Calculated properties

Zr₂Pt₃CuSi₄ in P-4m2, tetragonal by r2SCAN meta-GGA -> bare conduction-electron plasma energy E_p 3.25 eV, lowest unscreened intraband plasma energy over electric-field directions 1.97 eV, lowest-energy plasmon 19.80 eV, α_s (opaque sample) 49 %, fraction of daylight transmitted by a 10-nm-thick film 24 %, width of the hyperbolic frequency range 0.00 eV
Nb₃O₈ in Pmma, orthorhombic by r2SCAN meta-GGA -> mean Bader charge on niobium atoms 2.93 e, mean Bader charge on oxygen atoms -1.10 e